PBEsol predicts that full-Heusler VMn2Al (remark: doubtful) has a magnetic moment of 1.98 μB per formula unit.

PBEsol gives KAgIn2S4 (I-42m) a total magnetic moment of 0.00 μB per formula unit.

r2SCAN predicts that B2 LuIr (Pm-3m) has a net moment per formula unit of 0.00 μB.

r²SCAN+U predicts that MnZrO3 (Pnma) has a magnetic moment of 0.00 μB/formula unit.

r²SCAN+U gives Cs3MnF5 (I4/mcm) a magnetic moment of 0.00 μB/formula unit.

LDA+U predicts that CsFeBr4 (P4/mmm) has a total spin moment of 0.00 μB per formula unit.

r²SCAN+rVV10 predicts that Ni7RhPd2 (C2) (remark: another spin order may be lower) has a net magnetic moment of 7.15 μB per formula unit.

r²SCAN+rVV10 gives disulphur dichloride (S2Cl2) (Fdd2) a net magnetic moment of 0.00 μB per formula unit.

r2SCAN gives CuNiF8 (C2/m) (remark: the magnetic order is undecided) a total magnetic moment of 1.0 μB per formula unit.

r2SCAN predicts that zirconium diphosphide (ZrP2) (C2/m) has a total magnetic moment of 0.00 μB per formula unit.

r2SCAN gives ZnB6N6 (Pmm2) a total magnetic moment per formula unit of 0.00 μB.

PBE gives EuBeSbH (P4/nmm) a magnetic moment of 7.0 μB per formula unit.

r2SCAN gives Ta2NbB4 (Immm) a net moment of 0.00 μB/formula unit.

HSEsol predicts that Mn5FeGeGa (Amm2) (remark: another spin order may be lower) has a total magnetic moment of 19.62 μB/formula unit.

r2SCAN gives Li5Mn2CoP2H4 (Fmmm) a magnetic moment per formula unit of 0.00 μB.

PBEsol+SOC predicts that L10 RhMn has a total magnetic moment of 0.00 μB per formula unit.

r²SCAN+rVV10 predicts that AgCuGaBS4 (I-4) has a magnetic moment of 0.00 μB/formula unit.

r2SCAN gives Fe2NbVO6 (R3) a magnetic moment of 6.0 μB per formula unit.

r2SCAN gives HfFeCo2 (P4/mmm) a magnetic moment of 5.81 μB/formula unit.

r2SCAN gives NiBe2 (P4/mmm) a magnetic moment of 0.00 μB per formula unit.

r²SCAN+rVV10 predicts that polonium(IV) oxide (PoO2) (Fm-3m) has a magnetic moment of 0.00 μB per formula unit.

PBEsol predicts that LaMgCd (P-6m2) has a total magnetic moment of 0.00 μB per formula unit.

r2SCAN gives Fe3CoPtNi (P3m1) (remark: another spin order may be lower) a net moment of 11.06 μB/formula unit.

PBE gives PtCdIn (I4/mmm) a net magnetic moment per f.u. of 0.00 Bohr magnetons.